First-principles data

Calculations on Y5S6 (space group C2/m) with r²SCAN (remark: metallic, and in good metals electrons carry most of the heat) yield a B/G ratio of 1.57, a longitudinal speed of sound of 5.86 km/s, a transverse speed of sound of 3.44 km/s, a Debye-averaged speed of sound of 3.81 km/s, a T_Debye of 400 K and an amorphous limit of the lattice thermal conductivity of 0.88 W m-1 K-1.
With r²SCAN+U, we obtain for MgInMoO4 (space group Imma) a B/G ratio of 2.60, a longitudinal speed of sound of 6.35 km/s, a transverse speed of sound of 3.20 km/s, a Debye-averaged speed of sound of 3.59 km/s, a T_Debye of 461 K and an amorphous limit of the lattice thermal conductivity of 1.3 W m-1 K-1.